First-principles data

AgInSe2(110) grown on AgGaTe2(110)
functional: r²SCAN+rVV10
remark: not checked against measurements
band offset VBM(film) − VBM(substrate): -0.47 eV
band offset CBM(film) − CBM(substrate): -0.75 eV